DFT results

compound, space group, functional, volume of the conventional unit cell [Å³], number of formula units Z, volume per atom [Å³]
SnCSi6, "P-42m, #111", SevenNet-l3i5 (machine-learned potential), 152.3, 1, 19.04
VPd9Cu2, "P4/mmm, #123", r2SCAN meta-GGA, 171.4, 1, 14.28